Simulation summary

r²SCAN+rVV10 run on P21/c Ca3WO6(001) on P4mm BaTiO3(100) finished: work of separation per unit area = 2.97 J/m^2, shortest film–substrate distance = 1.82 Å, interface dipole potential = -1.91 eV
r²SCAN+rVV10 run on Im-3m Li(100) on P213 RuGe(100) (remark: this method failed a lab check: work of separation) finished: work of separation per unit area = 2.23 J/m^2
r²SCAN+rVV10 run on MoP(10-11)/LaSeF(10-10) (remark: this method failed a lab check: work of separation) finished: work of separation per unit area = 0.73 J/m^2
r²SCAN+rVV10 run on PtS(101)/InP(110) finished: work of separation per unit area = 1.26 J/m^2, shortest film–substrate distance = 2.19 Å, interface dipole potential = 0.471 eV